Computed values

orthorhombic germanium monoxide (P212121) by r2SCAN (on a learned potential's structures, which DFT didn't relax again where its forces were small, with any size correction from that potential's own relaxations) → lowest energy barrier for long-range migration of interstitial Cu 0.547 eV